Simulation summary

## MnCr$_2$Se$_4$ (space group C2/m)
DFT-r2SCAN results
specific heat capacity at constant volume c$_V$ (T = 298 K): 0.346 J/(g K)

## K$_2$Mg(H$_2$P$_2$O$_7$)$_2$·2H$_2$O (space group P$\bar{1}$), holes
HSE06 + SOC results
remark: The holes are so heavy that they may hop rather than move in bands, which the calculation assumes
thermoelectric power at room temperature and a carrier density of 1e+18 cm⁻³: 774 μV/K
thermoelectric power at room temperature and a carrier density of 1e+19 cm⁻³: 576 μV/K
thermoelectric power at room temperature and a carrier density of 1e+20 cm⁻³: 377 μV/K
thermoelectric power at room temperature and a carrier density of 1e+21 cm⁻³: 174 μV/K

## ordered Ga$_{0.75}$Al$_{0.25}$ (space group Cmmm)
DFT-r2SCAN results
unscreened intraband plasma energy: 12.00 eV
minimum unscreened ħω_p over polarizations: 11.76 eV
lowest bulk plasmon energy: 14.17 eV
−ε′/ε″ (633 nm): 4.3
opaque-surface solar absorptance α$_{sol}$: 6 %
luminous transmittance of a 10 nm thick film: 8 %

## SrTa$_4$S$_8$ (space group C2/m)
DFT-r2SCAN results
magnetization M: 0.00 μB/atom

## Ca$_4$AgIn (space group P2$_1$/m)
DFT-r2SCAN results
energy width ΔE of the hyperbolic window: 0.00 eV
absorptive part ε$_2$ of the interband dielectric function averaged from 800 to 2500 nm: 35

## tungsten tetrachloride oxide (space group I4)
r²SCAN and r²SCAN+rVV10 results
remark: signs depend on the cell's orientation
electro-optic tensor element r$_{33}$: 10.8 pm/V
electro-optic tensor element r$_{13}$: 2.64 pm/V
electro-optic tensor element r$_{51}$: 2.29 pm/V
electro-optic tensor element r$_{41}$: 0.31 pm/V

## Y$_2$GaSi (space group P2$_1$/m)
DFT-r2SCAN results
4d orbital population per Y atom (occupied states): 2.0
occupied Y 4d band center relative to the Fermi level: -1.82 eV
4s orbital population per Ga atom (occupied states): 1.1
occupied Ga 4s band center relative to the Fermi level: -6.48 eV
4p orbital population per Ga atom (occupied states): 2.4
occupied Ga 4p band center relative to the Fermi level: -2.26 eV

## SrSn$_2$Se$_3$ (space group Immm)
DFT-HSE06 results
theoretical band-gap energy: 1.00 eV

## CuInHfS3 (space group Cmcm)
DFT-r2SCAN results
m$_e$* (DOS): 1.1 m_e
effective density of states in the conduction band at room temperature: 2.8e+19 cm⁻³
energy of the next conduction band above the lowest one: 0.05 eV
effective mass (holes): 0.63 m_e
density of states effective mass of holes: 1.1 m_e
effective density of states in the valence band at room temperature: 2.9e+19 cm⁻³

## Co$_2$CuAl$_3$ (space group P4/mmm)
DFT-r2SCAN results
remark: With all its spins parallel, the crystal lies 6.1 meV per spin above this order in r2SCAN, which is far less than in the model. So its spins don't follow the model, and none of these values can be relied on
⟨μ$_{spin}$(Co)⟩ including induced moments: 0.51 μ_B

## Mg$_4$Au (space group I4/m)
DFT-r2SCAN results
theoretical energy gap including spin-orbit interaction: 0.00 eV

## Rb2Te3 (space group Pnma)
DFT-HSE06 results
theoretical band-gap energy: 1.39 eV

## Sr$_4$Pd$_5$P$_5$ (space group Cmcm)
DFT-r2SCAN results
elastic stiffness constant C$_{11}$: 161 GPa
elastic stiffness constant C$_{12}$: 86.8 GPa
elastic stiffness constant C$_{13}$: 52.6 GPa
elastic stiffness constant C$_{22}$: 171 GPa
elastic stiffness constant C$_{23}$: 53.6 GPa
elastic stiffness constant C$_{33}$: 121 GPa

## CsH$_3$P$_2$O$_6$ (space group P$\bar{1}$)
DFT-r2SCAN results
first-neighbor distance r(H–O): 1.01 angstrom
first-neighbor distance r(P–O): 1.50 angstrom
first-neighbor distance r(Cs–O): 3.24 angstrom

## Ca2LaTaN4 (space group Pmn21)
DFT-r2SCAN results
Kurtz–Perry effective second-harmonic generation coefficient d$_{KP}$: 5.92 pm/V
largest second-harmonic generation d coefficient for all-parallel polarisations: 12.5 pm/V
Miller's ratio: 0.071 pm/V

## GaAl$_3$BP$_5$ (space group R3m)
SevenNet-l3i5 (machine-learned potential) results
volume per atom: 18.9 A^3/atom

## Ca$_2$TaMoO$_6$ (space group P2$_1$/m)
r²SCAN+U results
elastic stiffness constant C$_{11}$: 261 GPa
elastic stiffness constant C$_{12}$: 91.3 GPa
elastic stiffness constant C$_{13}$: 147 GPa
elastic stiffness constant C$_{22}$: 318 GPa
elastic stiffness constant C$_{23}$: 97.9 GPa
elastic stiffness constant C$_{33}$: 295 GPa

## Li on a 3C-SiC(001) substrate
DFT-r2SCAN results
interfacial energy: 1.20 J/m2

## YMgCuP$_2$ (space group P3m1), at 300 kelvin
DFT-r2SCAN results
κ-weighted median phonon group velocity for transport along the most conductive direction: 2.2 km s⁻¹
median lifetime of heat-carrying phonons along the direction of highest thermal conductivity: 4.8 ps

## C13H20N2O5 (space group C2/c)
r²SCAN+rVV10 results
hole mass along an axis tilted 2° from [101]: 18 m_e

## I$\bar{4}$2m Cu$_2$CdGeTe$_4$(110) grown on P2$_1$/c As$_2$S$_3$(010)
r²SCAN+rVV10 results
W$_{sep}$: 0.38 J/m2
shortest interatomic distance across the interface: 2.23 angstrom
interface dipole barrier: 0.36 eV

## ThNbN3 (space group Cmcm)
DFT-r2SCAN results
m$_e$* (DOS): 0.96 m_e
effective density of states in the conduction band at room temperature: 2.3e+19 cm⁻³
energy of the next conduction band above the lowest one: 0.49 eV
effective mass (holes): 0.88 m_e
density of states effective mass of holes: 2.3 m_e
effective density of states in the valence band at room temperature: 9e+19 cm⁻³

## Nb$_3$Mo$_4$ (space group R$\bar{3}$)
DFT-r2SCAN results
imaginary dielectric function ε$_2$ (interband only) at 0.5 eV: 39
imaginary dielectric function ε$_2$ (interband only) at 0.75 eV: 34
imaginary dielectric function ε$_2$ (interband only) at 1 eV: 30
imaginary dielectric function ε$_2$ (interband only) at 1.25 eV: 32
imaginary dielectric function ε$_2$ (interband only) at 1.5 eV: 32
imaginary dielectric function ε$_2$ (interband only) at 2 eV: 21

## Y$_6$RuBi$_2$ (space group P$\bar{6}$2m)
r²SCAN+rVV10 results
electronic density of states at the Fermi level N(E$_F$): 0.60 per eV per atom

## Ba$_2$CaB$_6$O$_{12}$ (space group R$\bar{3}$c), conduction-band electrons
r²SCAN + SOC results
thermoelectric power at 600 K and a carrier density of 1e+18 cm⁻³: -512 μV/K
thermoelectric power at 600 K and a carrier density of 1e+19 cm⁻³: -316 μV/K
thermoelectric power at 600 K and a carrier density of 1e+20 cm⁻³: -138 μV/K

## InAs$_{0.378}$P$_{0.622}$ (space group F$\bar{4}$3m), statistically disordered mixed crystal
DFT-HSE06 results
theoretical band-gap energy: 1.02 eV

## a-Si$_{36.36}$O$_{45.45}$N$_{18.18}$, As substituting for Si, site-averaged
DFT-r2SCAN results
remark: the same calculation in HSE06 failed its lab check in oxides; a learned potential made the glass
transition level ε(+1/0) measured from the VBM: 1.60 eV
transition level ε(0/-1) measured from the VBM: 1.14 eV
transition level ε(+1/-1) measured from the VBM: 1.37 eV

## Ta$_6$CoSn$_2$ (space group P31m), Bi substituting for Sn, 1 in every 6 substituted
DFT-HSE06 results
N(E) within ~0.4 eV of E$_F$: 0.434 states/eV per atom

## KNb$_{0.5}$Ta$_{0.5}$O$_3$/LaScO$_3$ heterojunction, coherently strained to (001)-oriented LaScO$_3$
a dielectric-dependent hybrid + SOC results
valence band offset ΔE$_v$ (positive if lower in LaScO$_3$): 0.155 eV
theoretical bandgap of KNb0.5Ta0.5O3: 3.169 eV
theoretical bandgap of LaScO$_3$: 6.168 eV

## VTaGe (space group I4/mmm)
DFT-HSE06 results
remark: without LO-TO splitting
top zone-centre optical mode: 279 cm^-1

## ZnCrTi(PO$_4$)$_3$ (space group R3c)
r²SCAN+U results
E$_{form}$: -2.56 eV/atom

## La$_2$NBr$_2$F (space group Ibam)
DFT-HSE06 results
theoretical minimum direct band gap: 3.76 eV
theoretical energy gap including spin-orbit interaction: 3.74 eV